Simulation summary

- Ba2CoWO6 (space group Fm-3m): PBE+U volume of the conventional unit cell 552.8 Å³, number of atoms in the cell 40
- Co$_{6}$PdGe$_{4}$ (cobalt palladium germanide) (space group P3m1, trigonal): HSE06 (remark: doubtful) volume of the conventional unit cell (Z = 1) 146.6 Å³
- Na$_{2}$NiO$_{2}$ (sodium nickel oxide) (space group P2$_{1}$/m, monoclinic): vdW-DF-cx volume of the conventional unit cell 123.3 Å³, number of formula units Z 2
- LaGdB$_{8}$C$_{4}$ (space group I4/mmm, tetragonal): PET-OMat-S (machine-learned potential) volume of the conventional unit cell (28 atoms) 260.8 Å³
- Ba$_{3}$GeS$_{5}$ (space group P-43m, cubic): MACE-MPA-0 (machine-learned potential) volume of the conventional unit cell 293.2 Å³, number of formula units Z 1
- Ni (space group Im-3m): PBEsol volume of the conventional unit cell 20.99 Å³, number of atoms in the cell 2, volume per atom 10.49 Å³
- GeSi$_{2}$N$_{4}$ (space group Pm, monoclinic): GFN1-xTB (tight binding) volume of the conventional unit cell 165.1 Å³, number of formula units Z 2, volume per atom 11.80 Å³
- Y-In compound Y$_{2}$In$_{3}$ (space group Fdd2, orthorhombic): r2SCAN volume of the conventional unit cell 1047 Å³, number of formula units Z 8
- Mg3Ti4N7 (space group R3): r2SCAN volume of the conventional unit cell (hexagonal axes) 404.9 Å³, number of formula units Z 3
- AgTi6V3NS17 (space group Cm): r2SCAN volume of the conventional unit cell (56 atoms) 1133 Å³
- In$_{5}$Al$_{2}$GaTe$_{8}$ (indium aluminum gallium telluride) (space group C2, monoclinic): PBEsol volume of the conventional unit cell 950.6 Å³, number of formula units Z 2
- SrAg2GeS4 (space group P3221): HSE06+D3 volume of the conventional unit cell (24 atoms) 542.6 Å³
- Ni$_{2}$TeSe$_{3}$ (space group R-3m, rhombohedral): rVV10 volume of the conventional unit cell (hexagonal axes) 763.1 Å³, number of formula units Z 6
- RbK2AuSi4 (space group Pmmn): r2SCAN+rVV10 volume of the conventional unit cell (16 atoms) 465.8 Å³
- C$_{11}$H$_{16}$ClN$_{3}$O$_{6}$S$_{2}$ (space group P-1, triclinic): r2SCAN+rVV10 volume of the conventional unit cell (Z = 2) 755.0 Å³
- Ta-Pd compound TaPd$_{2}$ (space group Immm, orthorhombic): r2SCAN volume of the conventional unit cell (Z = 2) 93.24 Å³
- SnWSe4 (space group C2/m): rVV10 volume of the conventional unit cell 301.3 Å³, number of atoms in the cell 12
- CuGaGe (copper gallium germanide) (space group P4/nmm, tetragonal): LDA volume of the conventional unit cell 95.19 Å³, number of atoms in the cell 6, volume per atom 15.87 Å³
- HgWCl$_{4}$ (mercury tungsten chloride) (space group P-1, triclinic): r2SCAN+U+rVV10 volume of the conventional unit cell 291.7 Å³, number of atoms in the cell 12
- ZrVS$_{3}$Te (space group P3m1, trigonal): rVV10 volume of the conventional unit cell 135.7 Å³, number of atoms in the cell 6, volume per atom 22.62 Å³
- GaIn$_{5}$As$_{6}$ (gallium indium arsenide) (space group Pmm2, orthorhombic): PBEsol volume of the conventional unit cell (Z = 1) 327.4 Å³
- Mo6RuCo (space group Pm-3): optPBE-vdW volume of the conventional unit cell (Z = 1) 121.2 Å³
- palladium silicide (Pd$_{2}$Si) (space group P4/nmm, tetragonal): MS1 volume of the conventional unit cell 86.10 Å³, number of formula units Z 2, volume per atom 14.35 Å³
- Sr$_{2}$AlGeAs (space group P2$_{1}$/m, monoclinic): r2SCAN volume of the conventional unit cell (10 atoms) 298.0 Å³